First-principles data

| Formula | Symmetry | Case | Method | Remark | Reciprocal of the direction-averaged inverse hole effective mass [m_e] |
|---|---|---|---|---|---|
| Mg4TeO7 | R3 | - | DFT-HSE06 | - | 2.583 |
| GaBN2 | P-4m2 | +2% uniaxial strain along [110] | SCAN+rVV10 | doubtful: the result may have an error that comes from the set-up or the analysis | 0.539 |
| monoclinic C3H9ClSn | No. 11 | - | rVV10 | doubtful | 2.851 |
| trigonal ScBi3Sb2S9 | No. 156 | - | r2SCAN+D3(BJ) | - | 1.342 |
| tetragonal RbClF | No. 139 | - | DFT-PBEsol | doubtful | 3.437 |
| triclinic C18H14O2Te2 | No. 2 | - | rVV10 | - | 0.767 |
| tetragonal Ag3InAl2Se6 | No. 82 | - | DFT (LDA) | - | 0.284 |
| rhombohedral ordered Mg0.5Cd0.25Zn0.25S | No. 160 | - | MGGAC | - | 1.071 |